Calculated properties

cubic Ag₃PtY₄ (Im3̄m), wavelength: 633, thickness: 10 / PBEsol / minimum plasma energy over polarizations 4.92 eV / reflectivity at 633 nm 51 % / localised surface plasmon Q factor (−ε1/ε2) for 633 nm light 0.46 / perceptual lightness L* 72 / CIELAB a* 1 / b* (yellowness/blueness) 18